Simulation summary

[HSE] silicon, (B_Si + As_Si) complex: binding energy (positive if they attract) (As_Si(+1) + B_Si(-1) → As_Si–B_Si(0)) = 0.36 eV